According to HSE06, BeGeSb$_{2}$ (I-42d) has a theoretical band gap of 0.5 eV.